DFT results

DFT-r2SCAN predicts that AmF<sub>8</sub>Fr<sub>3</sub> (space group I4/mmm) has an electric field gradient V<sub>zz</sub> at F of 9.32 ×10²¹ V/m² and a (V<sub>xx</sub> − V<sub>yy</sub>)/V<sub>zz</sub> at the F site of 0.03.
DFT-r2SCAN predicts that CNbV<sub>2</sub> (space group Cmcm) has an imaginary part of the dielectric constant due to interband transitions at 3 eV of 22 and an imaginary part of the dielectric constant due to interband transitions at 5 eV of 14.
DFT-HSE06 gives B<sub>2</sub>Fe<sub>3</sub>O<sub>6</sub> (space group Pnnm) a calculated lowest direct bandgap of 3.27 eV, a calculated density of 4.36 g cm⁻³ and a decomposition energy (negative if stable) of 3 meV atom⁻¹.
DFT-r2SCAN gives VFe5Al2 (space group I4/mmm) an average atomic basin volume of vanadium from Bader analysis of 10.4 Å^3, an average atomic basin volume of iron from Bader analysis of 14.5 Å^3 and an average atomic basin volume of aluminum from Bader analysis of 8.5 Å^3.